- tetragonal Ba2In4GaAl3 in No. 115: r²SCAN average Bader charge of Ba 1.23 e, average Bader charge of In -0.75 e, average Bader charge of Ga -0.33 e, average Bader charge of Al 0.29 e
- Sr2AuP2 in C2/m: r2SCAN+rVV10 average Bader charge of Sr 1.42 e, average Bader charge of Au -0.65 e, average Bader charge of P -1.10 e
- SrAl2Cm2O7 in I4/mmm: r²SCAN average Bader charge of Sr 1.61 e, average Bader charge of Al 2.59 e, mean net Bader charge per curium atom 2.07 e, average Bader charge of O -1.56 e
- monoclinic Na3Ni2OsO6 in No. 12: r2SCAN+U average Bader charge of Na 0.87 e, average Bader charge of Ni 1.28 e, average Bader charge of Os 2.28 e, average Bader charge of O -1.24 e
- tetragonal Pt5AuZn4 in No. 123: r²SCAN average Bader charge of Pt -0.55 e, average Bader charge of Au 0.02 e, average Bader charge of Zn 0.68 e
- DyPtSb in F-43m: r²SCAN average Bader charge of Dy 1.66 e, average Bader charge of Pt -1.43 e, average Bader charge of Sb -0.23 e
- cubic NiRhCuSb in No. 216: r²SCAN average Bader charge of Ni -0.03 e, average Bader charge of Rh -0.57 e, average Bader charge of Cu 0.19 e, average Bader charge of Sb 0.42 e
- orthorhombic HfZrCr4 in No. 22: r²SCAN average Bader charge of Hf 1.07 e, average Bader charge of Zr 1.19 e, average Bader charge of Cr -0.56 e